DFT results

Q: What does r2SCAN+rVV10 with HSE06 band edges give for Hg on the Cd site (Hg_Cd) in ordered Hg0.125Cd0.875Te in #216 (Wyckoff position 24g (0.0, 0.25, 0.25), chemical potential limit giving the lowest defect formation energy)?
A: The defect formation energy at mid-gap is 0.02 eV.

Q: What does r2SCAN with HSE06 band edges give for an O substitutional on S (O_S) in gallium sulfide (Ga2S3) in #44 (2a (0, 0, 0.24), allowed μi giving the lowest defect ΔHf)?
A: The defect formation energy at mid-gap is 0.49 eV.

Q: What does r2SCAN+rVV10 with HSE06 band edges give for an Al substitutional on Sb (Al_Sb) in orthorhombic Sb2Se3 in #62 (4c site (0.36, 0.25, 0.96), most favorable growth conditions for this defect) (remark: further charges may be stable)?
A: The defect formation energy at mid-gap is 0.56 eV.

Task: estimate the r2SCAN+rVV10 with HSE06 band edges result for a Ba substitutional on In (Ba_In) in indium arsenide (InAs) (in the growth environment that most promotes this defect) (remark: further charges may be stable).
Answer: defect formation energy at mid-gap 2.50 eV